| crystal | space group | theory | result |
|---|---|---|---|
| Ce2AlVO6 | No. 14 | r2SCAN+U | unit cell volume 228.0 Å³; number of atoms in the cell 20; volume per atom 11.40 Å³ |
| stannite Cu2ZnGeSe4 | - | vdW-DF3-opt2 | unit cell volume (16 atoms) 353.3 Å³; volume per atom 22.08 Å³ |
| Al2B3N5 | I-4m2 | revTPSS | volume of the conventional unit cell (20 atoms) 152.3 Å³ |
| MnSn2 | No. 140 | RPBE | cell volume (Z = 4) 252.4 Å³ |
| Zr5Ge3C | No. 193 | r2SCAN | unit cell volume 320.2 Å³; number of atoms in the cell 18; volume per atom 17.79 Å³ |
| InAl2GaAs2Sb2 | No. 6 | HSE06 | conventional cell volume 218.4 Å³; number of formula units Z 1 |
| Pb4ZnSeTe4 | No. 160 | r2SCAN | cell volume (hexagonal axes) 1216 Å³; number of atoms in the cell 30 |
| Ta3NiAl2C | No. 227 | PBE | cell volume (Z = 16) 1580 Å³ |
| Na2CuFeO4 | P21/m | r2SCAN | cell volume 164.5 Å³; number of formula units Z 2 |
| LuNi2B2C | No. 139 | MACE-MPA-0 (machine-learned potential) | unit cell volume (Z = 2) 126.2 Å³ |
| Mg11Al2O2(NH)2(CN2)9Cl2 | P-3m1 | r2SCAN+rVV10 | volume of the conventional unit cell 532.3 Å³; number of atoms in the cell 48 |
| TiNi2Al5 | No. 10 | HSE06 | unit cell volume (8 atoms) 112.7 Å³ |